{"compound": "Cs₂KMoBr₆", "space_group": "No. 225", "method": "DFT-HSE06", "conventional cell volume [Å³]": 1521, "number of atoms in the cell": 40}
{"compound": "niobium phosphide", "space_group": "No. 187", "method": "DFT-PBEsol", "volume of the conventional unit cell (2 atoms) [Å³]": 31.14, "volume per atom [Å³]": 15.57}
{"compound": "Na₂B₂MnO₆", "space_group": "No. 148", "method": "PBE+U", "unit cell volume (hexagonal axes) [Å³]": 337.6, "number of atoms in the cell": 33}
{"compound": "LiLa₂AuO₂Se₂", "space_group": "No. 115", "method": "DFT-r2SCAN", "cell volume V [Å³]": 154.5, "number of atoms in the cell": 8, "volume per atom [Å³]": 19.31}
{"compound": "scandium trihydride", "space_group": "No. 167", "method": "DFT-r2SCAN", "cell volume V (hexagonal axes, Z = 6) [Å³]": 274.3, "volume per atom [Å³]": 11.43}
{"compound": "Y₃MoO₆", "space_group": "No. 148", "method": "DFT-r2SCAN", "cell volume V (hexagonal axes, Z = 6) [Å³]": 848.4, "volume per atom [Å³]": 14.14}
{"compound": "InGaNAs", "space_group": "No. 156", "method": "AM05", "cell volume (Z = 1) [Å³]": 76.95, "volume per atom [Å³]": 19.24}
{"compound": "BeHgGe₂As₄", "space_group": "No. 39", "method": "DFT-r2SCAN", "unit cell volume [Å³]": 721.6, "number of atoms in the cell": 32}
{"compound": "Mg2Pt5Cu", "space_group": "I4/mmm", "method": "PET-OMAD-S (machine-learned potential)", "unit cell volume [Å³]": 234.1, "number of atoms in the cell": 16}
{"compound": "CaCd2As2", "space_group": "P-3m1", "method": "DFT-r2SCAN", "volume of the unit cell (5 atoms) [Å³]": 121.1}
{"compound": "TiNbNi₂Al₄", "space_group": "No. 25", "method": "DFT-PBEsol", "unit cell volume (8 atoms) [Å³]": 113.6, "volume per atom [Å³]": 14.21}
{"compound": "cubic calcium titanium oxide", "space_group": "No. 221", "method": "WC", "unit-cell volume (5 atoms) [Å³]": 56.81}
{"compound": "InGa₅Sb₆", "space_group": "No. 146", "method": "DFT-PBEsol", "unit cell volume (hexagonal axes, 36 atoms) [Å³]": 1062}
{"compound": "Ti6NiBi2", "space_group": "P-62m", "method": "DFT-PBEsol", "unit cell volume (Z = 1) [Å³]": 160.4}
{"compound": "bcc lithium metal", "method": "PW91", "volume of the unit cell (2 atoms) [Å³]": 39.82}
{"compound": "wurtzite cadmium telluride", "method": "DFT-PBE", "volume of the unit cell [Å³]": 145.1, "number of formula units Z": 2}